DFT results

According to DFT (r2SCAN), Hf2AuP (hafnium gold phosphide) (No. 166) has an elastic constant (C11) of 213 GPa, an elastic constant (C12) of 85.6 GPa, an elastic constant (C13) of 117 GPa, an elastic constant (C33) of 217 GPa, an elastic constant (C44) of 93.1 GPa and an elastic constant (C14) of 38.4 GPa.

At the DFT (r2SCAN) level, CFe2P2Sc2 (No. 12) shows an elastic constant (C46) of 1.8 GPa.

At the DFT (r2SCAN) level, Mg2CoAuN (magnesium cobalt gold nitride) (No. 123) shows an elastic constant (C11) of 185 GPa, an elastic constant (C12) of 53.8 GPa, an elastic constant (C13) of 77.3 GPa, an elastic constant (C33) of 321 GPa, an elastic constant (C44) of 63.5 GPa and an elastic constant (C66) of 55.5 GPa.

At the r2SCAN+rVV10 level, C6H10Cl2N2O (P-1) shows an elastic constant (C44) of 7.1 GPa, an elastic constant (C55) of 14.9 GPa, an elastic constant (C66) of 10.5 GPa, an elastic constant (C14) of 3.2 GPa, an elastic constant (C15) of -10.0 GPa and an elastic constant (C16) of -3.0 GPa.

At the DFT (r2SCAN) level, the Ti-Pd-Al compound Ti4PdAl5 (No. 123) shows an elastic constant (C11) of 215 GPa, an elastic constant (C12) of 62.9 GPa, an elastic constant (C13) of 97.5 GPa, an elastic constant (C33) of 161 GPa, an elastic constant (C44) of 119 GPa and an elastic constant (C66) of 53.4 GPa.

At the DFT (r2SCAN) level, As3H2Mg3NaO12 (No. 15) shows an elastic constant (C44) of 37.4 GPa, an elastic constant (C55) of 55.5 GPa, an elastic constant (C66) of 44.4 GPa, an elastic constant (C15) of 6.8 GPa, an elastic constant (C25) of 4.7 GPa and an elastic constant (C35) of -9.0 GPa.

At the DFT (r2SCAN) level, the Mn-Pt-In compound Mn2Pt9In (No. 123) shows an elastic constant (C11) of 301 GPa, an elastic constant (C12) of 187 GPa, an elastic constant (C13) of 184 GPa, an elastic constant (C33) of 297 GPa, an elastic constant (C44) of 90.0 GPa and an elastic constant (C66) of 100 GPa.

At the r2SCAN+rVV10 level, F2OPt (No. 29) (remark: elastically unstable) shows an elastic constant (C44) of -4.4 GPa, an elastic constant (C55) of 112 GPa and an elastic constant (C66) of 8.4 GPa.

According to DFT (r2SCAN), LaRh3B2 (lanthanum rhodium boride) (No. 191) has an elastic constant (C11) of 376 GPa, an elastic constant (C12) of 107 GPa, an elastic constant (C13) of 170 GPa, an elastic constant (C33) of 257 GPa and an elastic constant (C44) of 94.7 GPa.

At the DFT (r2SCAN) level, Al3Cu2NiY2Zr (No. 38) shows an elastic constant (C11) of 123 GPa, an elastic constant (C12) of 92.7 GPa, an elastic constant (C13) of 87.1 GPa, an elastic constant (C22) of 150 GPa, an elastic constant (C23) of 57.7 GPa and an elastic constant (C33) of 165 GPa.

According to DFT (r2SCAN), gamma0-lithium zinc silicate has an elastic constant (C46) of 1.0 GPa.

At the DFT (r2SCAN) level, the Ca-Ni-Zn compound CaNiZn4 (No. 51) shows an elastic constant (C11) of 87.1 GPa, an elastic constant (C12) of 68.9 GPa, an elastic constant (C13) of 54.3 GPa, an elastic constant (C22) of 103 GPa, an elastic constant (C23) of 46.5 GPa and an elastic constant (C33) of 89.0 GPa.

According to DFT (r2SCAN), HfTa5C4 (hafnium tantalum carbide) (No. 12) has an elastic constant (C11) of 476 GPa, an elastic constant (C12) of 134 GPa, an elastic constant (C13) of 173 GPa, an elastic constant (C22) of 506 GPa, an elastic constant (C23) of 169 GPa and an elastic constant (C33) of 438 GPa.

At the DFT (r2SCAN) level, Ca2CoCuN (calcium cobalt copper nitride) (No. 123) shows an elastic constant (C11) of 139 GPa, an elastic constant (C12) of 24.0 GPa, an elastic constant (C13) of 29.3 GPa, an elastic constant (C33) of 279 GPa, an elastic constant (C44) of 31.8 GPa and an elastic constant (C66) of 26.1 GPa.

At the r2SCAN+U level, Cu2FeF6 (P21/c) shows an elastic constant (C44) of 28.0 GPa, an elastic constant (C55) of 23.1 GPa, an elastic constant (C66) of 23.8 GPa, an elastic constant (C15) of 0.7 GPa, an elastic constant (C25) of 2.2 GPa and an elastic constant (C35) of 2.9 GPa.

At the r2SCAN+rVV10 level, As5Ca8Se (No. 82) shows an elastic constant (C16) of -2.3 GPa.

At the r2SCAN+rVV10 level, C8H21NO4S (P-1) shows an elastic constant (C11) of 24.3 GPa, an elastic constant (C12) of 13.6 GPa, an elastic constant (C13) of 3.7 GPa, an elastic constant (C22) of 19.0 GPa, an elastic constant (C23) of 6.8 GPa and an elastic constant (C33) of 17.6 GPa.

According to DFT (r2SCAN), Mg2O5Te (No. 15) has an elastic constant (C46) of 7.7 GPa.

According to DFT (r2SCAN), Ca2ZnMoO6 (calcium zinc molybdenum oxide) (No. 14) has an elastic constant (C44) of 94.8 GPa, an elastic constant (C55) of 77.0 GPa, an elastic constant (C66) of 51.3 GPa, an elastic constant (C15) of 5.1 GPa, an elastic constant (C25) of -1.4 GPa and an elastic constant (C35) of 5.5 GPa.

According to DFT (r2SCAN), AsHfSbZr (No. 186) has an elastic constant (C11) of 169 GPa, an elastic constant (C12) of 79.7 GPa, an elastic constant (C13) of 92.2 GPa, an elastic constant (C33) of 190 GPa and an elastic constant (C44) of 110 GPa.

At the DFT (r2SCAN) level, Pd6AuIn8 (R-3) shows an elastic constant (C15) of -8.7 GPa.

According to r2SCAN+rVV10, nesquehonite (MgCO3·3H2O) has an elastic constant (C44) of 15.2 GPa, an elastic constant (C55) of 16.5 GPa, an elastic constant (C66) of 10.4 GPa, an elastic constant (C15) of 1.5 GPa, an elastic constant (C25) of 0.7 GPa and an elastic constant (C35) of 4.4 GPa.

At the DFT (r2SCAN) level, TiTaC2 (P4/mmm) shows an elastic constant (C11) of 602 GPa, an elastic constant (C12) of 181 GPa, an elastic constant (C13) of 128 GPa, an elastic constant (C33) of 668 GPa, an elastic constant (C44) of 207 GPa and an elastic constant (C66) of 260 GPa.

According to r2SCAN+U, Ag2CoF6 (silver cobalt fluoride) (No. 14) has an elastic constant (C46) of 1.9 GPa.